First-principles data

We ran HISS+SOC on intermetallic SrCaPt2Al (Imm2, No. 44) and found that its unit cell volume is 226.1 Å³ and its number of atoms in the cell is 10.
We ran rigid-ion Morse (force field) on SrCaTi2O6 (strontium calcium titanium oxide) (I-42m, No. 121) and found that its unit cell volume is 234.0 Å³, its number of formula units Z is 2 and its volume per atom is 11.70 Å³.
We ran r²SCAN on MgGaAlS3Te (P1, No. 1) and found that its unit cell volume (Z = 1) is 173.3 Å³.
When Nb4GaC2As (P-6m2, No. 187) is calculated with PET-OMAD-S (machine-learned potential), the unit cell volume (Z = 1) is 113.4 Å³ and the volume per atom is 14.17 Å³.
When NaLiPdH6 (sodium lithium palladium hydride) (F-43m, No. 216) is calculated with r²SCAN+rVV10, the unit cell volume (Z = 4) is 364.0 Å³.
We ran r²SCAN on RbHf2TiN4 (rubidium hafnium titanium nitride) (R3m, No. 160) and found that its unit cell volume (hexagonal axes) is 312.7 Å³, its number of atoms in the cell is 24 and its volume per atom is 13.03 Å³.
When RaPbW2O8 (radium lead tungsten oxide) (C2, No. 5) is calculated with r²SCAN, the unit cell volume is 401.0 Å³ and the number of formula units Z is 2.
We ran r²SCAN+rVV10 on Ta5Mo5S2 (tantalum molybdenum sulfide) (Immm, No. 71) and found that its unit cell volume (24 atoms) is 426.0 Å³ and its volume per atom is 17.75 Å³.
We ran r²SCAN on CaSeO4 (I41/a, No. 88) and found that its unit cell volume (Z = 4) is 298.9 Å³ and its volume per atom is 12.45 Å³.
When Hf3O (hafnium oxide) (P6322, No. 182) is calculated with SevenNet-l3i5 (machine-learned potential), the unit cell volume (Z = 2) is 140.4 Å³ and the volume per atom is 17.54 Å³.
We ran PBE on Cs2FeF6 (cesium iron fluoride) (I4/mmm, No. 139) and found that its unit cell volume is 380.7 Å³, its number of atoms in the cell is 18 and its volume per atom is 21.15 Å³.
We ran r²SCAN on V2CuS4 (vanadium copper sulfide) (Imm2, No. 44) and found that its unit cell volume is 254.5 Å³ and its number of formula units Z is 2.
When BH3 (Pm-3m, No. 221) is calculated with LDA, the unit cell volume is 22.55 Å³ and the number of atoms in the cell is 4.
When Mg2Cu2Si3 (magnesium copper silicide) (C2/m, No. 12) is calculated with r²SCAN, the unit cell volume (Z = 2) is 211.0 Å³.
When SnSi4GeC4 (Cm, No. 8) is calculated with optB88-vdW, the unit cell volume is 267.7 Å³ and the number of formula units Z is 2.
When intermetallic Pd6ZnAl5 (Immm, No. 71) is calculated with r²SCAN, the unit cell volume is 339.6 Å³ and the number of formula units Z is 2.
We ran EAM (force field) on intermetallic Ag2CuAl (I-4m2, No. 119) and found that its unit cell volume (Z = 2) is 126.5 Å³ and its volume per atom is 15.81 Å³.
When YAlTaNbO8 (P2, No. 3) is calculated with MACE-MPA-0 (machine-learned potential), the unit cell volume (Z = 1) is 143.0 Å³.
When As2S2Se (R3m, No. 160) is calculated with vdW-DF, the unit cell volume (hexagonal axes) is 367.4 Å³ and the number of formula units Z is 3.
When K2CoP2 (potassium cobalt phosphide) (Cmcm, No. 63) is calculated with r²SCAN, the unit cell volume (Z = 4) is 489.6 Å³.
When intermetallic TaRh (P4/mmm, No. 123) is calculated with BEEF-vdW, the unit cell volume is 32.11 Å³ and the number of formula units Z is 1.
We ran r²SCAN+rVV10 on Nb2CSeS (P3m1) and found that its unit cell volume (Z = 1) is 83.55 Å³.
When HfSi5N8 (I-4, No. 82) is calculated with GFN1-xTB (tight binding), the unit cell volume is 309.0 Å³, the number of atoms in the cell is 28 and the volume per atom is 11.03 Å³.
We ran vdW-DF2 on BaMnF4 (barium manganese fluoride) (Cmc21, No. 36) and found that its unit cell volume (24 atoms) is 407.0 Å³.
When intermetallic CoNiAg (I4mm, No. 107) is calculated with PET-OMat-S (machine-learned potential), the unit cell volume (Z = 2) is 79.02 Å³.
We ran r²SCAN on CaLa2Cu2ZnSb4 (I-42d) and found that its unit cell volume is 974.8 Å³, its number of formula units Z is 4 and its volume per atom is 24.37 Å³.
We ran EAM (force field) on intermetallic CoAu2Ag (C2/m, No. 12) and found that its unit cell volume is 123.8 Å³, its number of atoms in the cell is 8 and its volume per atom is 15.48 Å³.
When chalcopyrite CuAlTe2 is calculated with HSE06, the unit cell volume is 442.5 Å³ and the number of formula units Z is 4.
We ran PBE on AgAlSSe (Cc, No. 9) and found that its unit cell volume (16 atoms) is 375.1 Å³.
When PdCl2 (palladium chloride) (P21/c, No. 14) is calculated with PBE, the unit cell volume (Z = 2) is 171.2 Å³.
When RbSbF6 (R-3, No. 148) is calculated with SevenNet-l3i5 (machine-learned potential), the unit cell volume (hexagonal axes) is 426.7 Å³ and the number of formula units Z is 3.
When CoAuSi4 (cobalt gold silicide) (R-3m, No. 166) is calculated with PBE, the unit cell volume (hexagonal axes, 18 atoms) is 276.2 Å³.